Simulation summary

Crystal; Symmetry; Functional; Result
ordered CsIn0.5Ga0.5Te2; I-42m, tetragonal; r²SCAN; "unit cell volume 629.6 Å³; number of atoms in the cell 16"
MgPb2Sn2Se5; Imm2, orthorhombic; TM; unit cell volume (20 atoms) 527.2 Å³